{"compound": "Ir2BrCl5", "space_group": "Cm", "method": "DFT-r2SCAN", "reflectance at a wavelength of 58.4 nm from time-dependent density functional theory [%]": 12.3, "reflectance at a wavelength of 30.4 nm from time-dependent density functional theory [%]": 0.52, "absorption length at 58.4 nm (TDDFT) [nm]": 9.0, "absorption length at 30.4 nm (TDDFT) [nm]": 54.2}